Simulation summary

crystal	symmetry	theory	remark	result
Ga<sub>4</sub>Al	I4/m	PBEsol	-	unit cell volume 173.2 Å³; number of formula units Z 2
Pd<sub>7</sub>Sn<sub>7</sub>Pb	Pm	PBEsol	-	volume of the unit cell 298.3 Å³; number of atoms in the cell 15; volume per atom 19.89 Å³
Zn3AsON3	Cm	r2SCAN	-	unit cell volume (16 atoms) 185.6 Å³
Co3NiSi8	Pm-3m	PET-OMat-S (machine-learned potential)	-	unit-cell volume 154.1 Å³; number of atoms in the cell 12
V<sub>4</sub>CoRh<sub>5</sub>Pt<sub>2</sub>	C2/m	MACE-MPA-0 (machine-learned potential)	-	unit cell volume (24 atoms) 333.1 Å³; volume per atom 13.88 Å³
Fe<sub>3</sub>Ga<sub>2</sub>Ge<sub>4</sub>	Cmcm	r2SCAN	doubtful	unit cell volume 509.6 Å³; number of atoms in the cell 36
SnBiSbS<sub>4</sub>	R3m	LDA	doubtful: it relaxed to a cell whose proportions differ from the given one's by over 8%	unit cell volume (hexagonal axes) 480.0 Å³; number of atoms in the cell 21
Ag<sub>2</sub>MnCl<sub>6</sub>	P-31m	r2SCAN+U	-	conventional cell volume 199.5 Å³; number of formula units Z 1
Mn<sub>3</sub>Ga<sub>4</sub>	C2/m	r2SCAN	-	unit cell volume 217.4 Å³; number of formula units Z 2
Fe<sub>3</sub>PtNi	P4mm	PET-OMat-S (machine-learned potential)	-	volume of the conventional unit cell 125.3 Å³; number of formula units Z 2
LiLaMgAu	F-43m	r2SCAN	-	unit cell volume 365.3 Å³; number of atoms in the cell 16
Mn<sub>2</sub>GaN	C2/m	r2SCAN	-	unit cell volume 95.84 Å³; number of formula units Z 2; volume per atom 11.98 Å³
TiNbRu<sub>4</sub>Al<sub>2</sub>	R-3m	r2SCAN	-	cell volume (hexagonal axes, Z = 3) 341.1 Å³; volume per atom 14.21 Å³
Pb<sub>2</sub>P<sub>2</sub>Te<sub>5</sub>	P-3m1	LDA	-	volume of the conventional unit cell (9 atoms) 245.7 Å³
VGe<sub>2</sub>W<sub>3</sub>	P4/mmm	PBEsol	-	unit-cell volume (6 atoms) 88.48 Å³
InAsS<sub>3</sub>Se	P1	LDA	-	volume of the unit cell 146.6 Å³; number of atoms in the cell 6